First-principles data

With r2SCAN+rVV10, we obtain for C5H8N4O3 (P21) an incompressibility of 16 GPa.

Calculations on monoclinic Nb₄CaLi₂O₈ (P2/m, no. 10) with r2SCAN yield a magnetization M of 0.0 μB per atom.